Task: estimate the r²SCAN+rVV10 result for the hexagonal WC(101̄0)/cubic In₂O₃(110) interface (remark: this method failed a lab check: work of separation).
Answer: W_sep 1.82 J m-2

Task: estimate the r²SCAN+rVV10 result for Pm-3n W(111) on P6/mmm YSi2(11-20).
Answer: W_sep 4.26 J m-2, shortest interfacial contact distance 2.52 Å and junction contact potential 0.817 eV

Task: estimate the r²SCAN+rVV10 result for I41/amd Sn(100) on Ccce AuSn4(001).
Answer: W_sep 0.932 J m-2, shortest interfacial contact distance 2.97 Å and junction contact potential -0.202 eV

Q: What does r²SCAN+rVV10 give for the orthorhombic Y₄C₅(110)/body-centered tetragonal In(110) interface?
A: The W_sep is 1.38 J m-2, the shortest interfacial contact distance is 2.37 Å and the junction contact potential is -0.434 eV.

Task: estimate the r²SCAN+rVV10 result for the tetragonal CdAs₂(100)/tetragonal AgLaOS(001) interface.
Answer: W_sep 0.96 J m-2, shortest interfacial contact distance 2.45 Å and interfacial dipole -0.97 eV

Task: estimate the r²SCAN+rVV10 result for the tetragonal Ta₂Se(001)/TiO₂(100) [P4₂/mnm] interface (remark: this method failed a lab check: work of separation).
Answer: W_sep 0.36 J m-2

Task: estimate the r²SCAN+rVV10 result for Fd-3m Mg2GeO4(111) on C2/m NiPS3(001).
Answer: W_sep 0.797 J m-2, shortest interfacial contact distance 1.75 Å and interfacial dipole -1.06 eV

Task: estimate the r²SCAN+rVV10 result for the post-perovskite CaPtO₃(010)/trigonal MgCl₂(0001) interface.
Answer: W_sep 0.340 J m-2, shortest interfacial contact distance 3.02 Å and interfacial dipole -0.143 eV

Q: What does r²SCAN+rVV10 give for the antiperovskite Ti₃AlN(100)/hexagonal Dy(101̄0) interface?
A: The W_sep is 2.40 J m-2, the shortest interfacial contact distance is 2.80 Å and the junction contact potential is 0.69 eV.

Task: estimate the r²SCAN+rVV10 result for Ba(110) on TiSi(210) (FeB structure) (remark: this method failed its lab check).
Answer: W_sep 1.55 J m-2, work of adhesion Wad (at most 2γ_metal) 0.80 J m-2 and contact angle θ 0 deg

Q: What does r²SCAN+rVV10 give for the orthorhombic V₂MoO₈(010)/orthorhombic Zn₂SnO₄(001) [spinel (100)] interface?
A: The W_sep is 1.12 J m-2 and the shortest interfacial contact distance is 1.68 Å.

Task: estimate the r²SCAN+rVV10 result for the cubic Dy₂O₃(110)/cubic Cs₂TeCl₆(110) interface.
Answer: W_sep 0.322 J m-2, shortest interfacial contact distance 2.76 Å and interfacial dipole -0.457 eV

Q: What does r²SCAN+rVV10 give for SnO₂(110) with a NiAl(110) overlayer (remark: this method failed its lab check)?
A: The W_sep is 1.63 J m-2, the work of adhesion Wad (at most 2γ_metal) is 1.63 J m-2 and the contact angle θ is 101 deg.

Task: estimate the r²SCAN+rVV10 result for the L21 Co₂FeAl(110)/orthorhombic PbBi₂S₄(001) interface (remark: this method failed a lab check: work of separation).
Answer: W_sep 1.91 J m-2

Q: What does r²SCAN+rVV10 give for the hexagonal NiSb(101̄1)/rock-salt KF(100) interface (remark: this method failed a lab check: work of separation)?
A: The W_sep is 0.62 J m-2.

Q: What does r²SCAN+rVV10 give for brookite-type TiO₂(110) with a Cu(111) overlayer (remark: this method failed a lab check: a work of adhesion's change between two substrates)?
A: The W_sep is 0.77 J m-2, the work of adhesion Wad (at most 2γ_metal) is 0.77 J m-2 and the contact angle θ is 126 deg.

Task: estimate the r²SCAN+rVV10 result for the L12 NbRh₃(110)/hexagonal BN(0001) interface (remark: this method failed a lab check: work of separation).
Answer: W_sep 0.813 J m-2

Task: estimate the r²SCAN+rVV10 result for the hexagonal GdInO₃(112̄0)/hexagonal LaSeF(101̄2) interface.
Answer: W_sep 1.14 J m-2, shortest interfacial contact distance 2.13 Å and interfacial dipole -0.00225 eV

Q: What does r²SCAN+rVV10 give for the α-Mg₃Sb₂(0001)/rhombohedral Bi₄Te₃(101̄4) interface?
A: The W_sep is 0.87 J m-2, the shortest interfacial contact distance is 2.89 Å and the interfacial dipole is -1.20 eV.

Task: estimate the r²SCAN+rVV10 result for Fm-3m Ag(100) on I4mm Pb2ZrTiO6(110) [perovskite (100)] (remark: this method failed a lab check: work of separation).
Answer: W_sep 1.06 J m-2

Task: estimate the r²SCAN+rVV10 result for I-42m Cu2ZnSiTe4(103) on I-42d CuInSe2(103), fit 2.
Answer: W_sep 1.29 J m-2, shortest interfacial contact distance 2.37 Å and interfacial dipole -0.607 eV

Q: What does r²SCAN+rVV10 give for the L12 ScRh₃(111)/orthorhombic Al₄CO₄(010) interface (remark: this method failed a lab check: work of separation)?
A: The W_sep is 1.72 J m-2.

Q: What does r²SCAN+rVV10 give for the fcc Au(111)/rhombohedral KLaO₂(101̄4) interface, lattice match 2 (remark: this method failed a lab check: work of separation)?
A: The W_sep is 0.750 J m-2.

Task: estimate the r²SCAN+rVV10 result for the C49 ZrSi₂(010)/tetragonal ZrAl₃(001) interface.
Answer: W_sep 3.02 J m-2, shortest interfacial contact distance 2.47 Å and junction contact potential 0.15 eV

Task: estimate the r²SCAN+rVV10 result for the trigonal MgBr₂(0001)/orthorhombic BaTiO₃(100) interface.
Answer: W_sep 0.272 J m-2, shortest interfacial contact distance 3.07 Å and interfacial dipole -0.198 eV

Task: estimate the r²SCAN+rVV10 result for P63/mmc MoTe2(0001) on P212121 BaGeO3(001).
Answer: W_sep 0.318 J m-2, shortest interfacial contact distance 3.19 Å and interfacial dipole 0.359 eV

Task: estimate the r²SCAN+rVV10 result for the orthorhombic FeAl₃Si₂(001)/C15 YRh₂(100) interface.
Answer: W_sep 4.46 J m-2, shortest interfacial contact distance 2.32 Å and junction contact potential 0.86 eV

Q: What does r²SCAN+rVV10 give for the hexagonal WN(101̄0)/tetragonal Ba₃TiS₅(001) interface (remark: this method failed a lab check: work of separation)?
A: The W_sep is 1.07 J m-2.

Task: estimate the r²SCAN+rVV10 result for Pnma SnSe(100) on I4/mmm OsAl2(110).
Answer: W_sep 1.44 J m-2, shortest interfacial contact distance 2.47 Å and interfacial dipole -0.63 eV

Q: What does r²SCAN+rVV10 give for Pmc21 AlInN2(010) [wurtzite (10-10)] on Ia-3 Lu2O3(100)?
A: The W_sep is 1.64 J m-2, the shortest interfacial contact distance is 2.07 Å and the interfacial dipole is 0.98 eV.

Task: estimate the r²SCAN+rVV10 result for P-3m1 Sc2C(01-11) on I4/mmm WSi2(001).
Answer: W_sep 3.71 J m-2, shortest interfacial contact distance 1.81 Å and junction contact potential -1.42 eV

Task: estimate the r²SCAN+rVV10 result for Ir(111) on Li3PO4(110) (lithiophosphate structure) (remark: this method failed a lab check: a work of adhesion's change between two substrates).
Answer: W_sep 0.700 J m-2, work of adhesion Wad (at most 2γ_metal) 0.698 J m-2 and contact angle θ 139 deg